Simulation summary

LaPS4 [P21/m] by r²SCAN+rVV10 shifted to the HSE06 gap → static index of refraction (electronic only) 2.30, electronic contribution to the dielectric constant 5.28, real refractive index (589 nm) 2.40, static electronic birefringence 0.127, birefringence at 589 nm 0.152, ν$_d$ 17
AgIrF$_6$ [No. 12] by r²SCAN shifted to the HSE06 gap → static index of refraction (electronic only) 2.17, electronic contribution to the dielectric constant 4.72, static electronic birefringence 0.340, birefringence at 589 nm 1.795, direct absorption onset at α = 1 μm⁻¹ 1.51 eV, calculated optical absorption onset relative to E$_g$ 0.05 eV
K$_3$Ca$_2$NpSe$_6$ [No. 12] by r²SCAN+rVV10 shifted to the HSE06 gap → static index of refraction (electronic only) 2.35, electronic contribution to the dielectric constant 5.53, real refractive index (589 nm) 2.70, static electronic birefringence 0.160, birefringence at 589 nm 0.914, direct absorption onset at α = 1 μm⁻¹ 1.75 eV
C5H4BrCl2CuN [C2/c] by r²SCAN+rVV10 shifted to the HSE06 gap → static index of refraction (electronic only) 1.77, electronic contribution to the dielectric constant 3.14, real refractive index (589 nm) 1.81, static electronic birefringence 0.062, birefringence at 589 nm 0.063, ν$_d$ 23
Rb$_2$GeBr$_2$Cl$_4$ [No. 139] by r²SCAN+rVV10 shifted to the HSE06 gap → static index of refraction (electronic only) 1.82, electronic contribution to the dielectric constant 3.31, real refractive index (589 nm) 1.87, static electronic birefringence 0.056, birefringence at 589 nm 0.075, direct absorption onset at α = 1 μm⁻¹ 3.09 eV
FrCuPaS$_3$ [No. 63] by r²SCAN+rVV10 shifted to the HSE06 gap → static index of refraction (electronic only) 2.26, electronic contribution to the dielectric constant 5.10, real refractive index (589 nm) 2.41, static electronic birefringence 0.209, birefringence at 589 nm 0.314, direct absorption onset at α = 1 μm⁻¹ 2.27 eV
CuGa(SO4)2 [C2/m] by r²SCAN shifted to the HSE06 gap → static index of refraction (electronic only) 1.65, electronic contribution to the dielectric constant 2.72, real refractive index (589 nm) 1.67, static electronic birefringence 0.025, birefringence at 589 nm 0.027, ν$_d$ 53
Na$_4$LiIO$_6$ [No. 12] by r²SCAN shifted to the HSE06 gap → static index of refraction (electronic only) 1.68, electronic contribution to the dielectric constant 2.81, real refractive index (589 nm) 1.70, static electronic birefringence 0.029, birefringence at 589 nm 0.032, ν$_d$ 42
Ba4AlNbO8 [P21/c] by r²SCAN shifted to the HSE06 gap → static index of refraction (electronic only) 1.94, electronic contribution to the dielectric constant 3.76, real refractive index (589 nm) 1.98, static electronic birefringence 0.025, birefringence at 589 nm 0.027, ν$_d$ 35
Tl$_5$BiF$_8$ [No. 166] by r²SCAN shifted to the HSE06 gap + SOC → static index of refraction (electronic only) 1.81, electronic contribution to the dielectric constant 3.29, real refractive index (589 nm) 1.87, static electronic birefringence 0.010, birefringence at 589 nm 0.008, ν$_d$ 19
Na$_2$AgAlP$_2$ [No. 72] by r²SCAN shifted to the HSE06 gap → static index of refraction (electronic only) 2.82, electronic contribution to the dielectric constant 7.95, real refractive index (589 nm) 3.22, static electronic birefringence 0.235, birefringence at 589 nm 0.377, direct absorption onset at α = 1 μm⁻¹ 2.01 eV
Rb2HgTe [Fm-3m] by r²SCAN shifted to the HSE06 gap + SOC → static index of refraction (electronic only) 2.46, electronic contribution to the dielectric constant 6.07, real refractive index (589 nm) 3.15, direct absorption onset at α = 1 μm⁻¹ 2.22 eV, calculated optical absorption onset relative to E$_g$ 0.00 eV, direct absorption onset at α = 10 μm⁻¹ 2.39 eV
V(CO$_3$)$_2$ [No. 14] by r²SCAN+U shifted to the HSE06 gap → static index of refraction (electronic only) 1.99, electronic contribution to the dielectric constant 3.95, real refractive index (589 nm) 2.10, static electronic birefringence 0.346, birefringence at 589 nm 0.386, direct absorption onset at α = 1 μm⁻¹ 2.80 eV
CrSe3 [P21/c] by r²SCAN+rVV10 shifted to the HSE06 gap → static index of refraction (electronic only) 3.27, electronic contribution to the dielectric constant 10.7, real refractive index (589 nm) 4.00, static electronic birefringence 0.783, birefringence at 589 nm 1.245, direct absorption onset at α = 1 μm⁻¹ 1.71 eV
Ca3Fe2W2O12 [Pm] by r²SCAN+U shifted to the HSE06 gap → static index of refraction (electronic only) 2.21, electronic contribution to the dielectric constant 4.89, real refractive index (589 nm) 2.31, static electronic birefringence 0.010, birefringence at 589 nm 0.014, ν$_d$ 15
ordered PtSe$_{0.25}$S$_{0.75}$ [No. 115] by r²SCAN shifted to the HSE06 gap → static index of refraction (electronic only) 3.32, electronic contribution to the dielectric constant 11.0, real refractive index (589 nm) 3.86, static electronic birefringence 0.569, birefringence at 589 nm 1.016, direct absorption onset at α = 1 μm⁻¹ 1.99 eV
YCrTiO$_5$ [No. 55] by r²SCAN+U shifted to the HSE06 gap → static index of refraction (electronic only) 2.11, electronic contribution to the dielectric constant 4.47, real refractive index (589 nm) 2.17, static electronic birefringence 0.033, birefringence at 589 nm 0.037, ν$_d$ 29
C18H18O6Zn [C2] by r²SCAN+rVV10 shifted to the HSE06 gap → static index of refraction (electronic only) 1.83, electronic contribution to the dielectric constant 3.35, real refractive index (589 nm) 1.91, static electronic birefringence 0.065, birefringence at 589 nm 0.110, ν$_d$ 12
FrBa$_2$Ni$_2$F$_9$ [No. 160] by r²SCAN+U shifted to the HSE06 gap → static index of refraction (electronic only) 1.60, electronic contribution to the dielectric constant 2.57, real refractive index (589 nm) 1.61, static electronic birefringence 0.002, birefringence at 589 nm 0.002, ν$_d$ 76
Rb$_4$P$_2$S$_6$·6H$_2$O [No. 14] by r²SCAN shifted to the HSE06 gap → static index of refraction (electronic only) 1.80, electronic contribution to the dielectric constant 3.25, real refractive index (589 nm) 1.85, static electronic birefringence 0.058, birefringence at 589 nm 0.063, ν$_d$ 26
PbYF$_5$ [No. 15] by r²SCAN shifted to the HSE06 gap + SOC → static index of refraction (electronic only) 1.72, electronic contribution to the dielectric constant 2.94, real refractive index (589 nm) 1.74, static electronic birefringence 0.020, birefringence at 589 nm 0.020, ν$_d$ 46
Fr$_2$NaYF$_6$ [No. 225] by r²SCAN shifted to the HSE06 gap + SOC → static index of refraction (electronic only) 1.55, electronic contribution to the dielectric constant 2.39, real refractive index (589 nm) 1.56, ν$_d$ 79, direct absorption onset at α = 1 μm⁻¹ 8.23 eV, calculated optical absorption onset relative to E$_g$ 0.00 eV
C$_6$H$_4$O$_2$N$_2$ [No. 2] by r²SCAN+rVV10 shifted to the HSE06 gap → static index of refraction (electronic only) 1.96, electronic contribution to the dielectric constant 3.82, real refractive index (589 nm) 2.13, static electronic birefringence 0.776, birefringence at 589 nm 1.078, direct absorption onset at α = 1 μm⁻¹ 2.77 eV
Bi$_4$Cu$_4$S$_9$ [No. 62] by r²SCAN shifted to the HSE06 gap + SOC → static index of refraction (electronic only) 3.68, electronic contribution to the dielectric constant 13.6, real refractive index (589 nm) 4.31, static electronic birefringence 0.300, birefringence at 589 nm 0.302, direct absorption onset at α = 1 μm⁻¹ 1.19 eV
Cs8Ta6O19 [I4/m] by r²SCAN shifted to the HSE06 gap → static index of refraction (electronic only) 1.80, electronic contribution to the dielectric constant 3.23, real refractive index (589 nm) 1.83, static electronic birefringence 0.000, birefringence at 589 nm 0.000, ν$_d$ 38
Ba$_4$NiSbO$_8$ [No. 65] by r²SCAN+U shifted to the HSE06 gap → static index of refraction (electronic only) 2.12, electronic contribution to the dielectric constant 4.49, real refractive index (589 nm) 2.43, static electronic birefringence 0.236, birefringence at 589 nm 0.598, direct absorption onset at α = 1 μm⁻¹ 2.16 eV
GeBrCl [No. 2] by r²SCAN+rVV10 shifted to the HSE06 gap → static index of refraction (electronic only) 2.17, electronic contribution to the dielectric constant 4.73, real refractive index (589 nm) 2.28, static electronic birefringence 0.261, birefringence at 589 nm 0.340, ν$_d$ 15
KMg$_4$Sb$_3$ [No. 123] by r²SCAN+rVV10 shifted to the HSE06 gap → static index of refraction (electronic only) 2.93, electronic contribution to the dielectric constant 8.61, real refractive index (589 nm) 3.46, static electronic birefringence 0.079, birefringence at 589 nm 0.242, direct absorption onset at α = 1 μm⁻¹ 1.82 eV
Cs$_6$HI$_3$Cl$_2$ [No. 12] by r²SCAN+rVV10 shifted to the HSE06 gap → static index of refraction (electronic only) 1.67, electronic contribution to the dielectric constant 2.78, real refractive index (589 nm) 1.70, static electronic birefringence 0.012, birefringence at 589 nm 0.014, ν$_d$ 29
Ba$_2$ZrTiN$_4$ [No. 99] by r²SCAN shifted to the HSE06 gap → static index of refraction (electronic only) 2.59, electronic contribution to the dielectric constant 6.70, real refractive index (589 nm) 2.78, static electronic birefringence 0.086, birefringence at 589 nm 0.084, direct absorption onset at α = 1 μm⁻¹ 1.92 eV
LuCuO$_2$ [No. 194] by r²SCAN shifted to the HSE06 gap → static index of refraction (electronic only) 2.08, electronic contribution to the dielectric constant 4.34, real refractive index (589 nm) 2.16, static electronic birefringence 0.147, birefringence at 589 nm 0.184, ν$_d$ 19
K2LiMgCl5 [Cmc21] by r²SCAN+rVV10 shifted to the HSE06 gap → static index of refraction (electronic only) 1.63, electronic contribution to the dielectric constant 2.65, real refractive index (589 nm) 1.64, static electronic birefringence 0.007, birefringence at 589 nm 0.008, ν$_d$ 52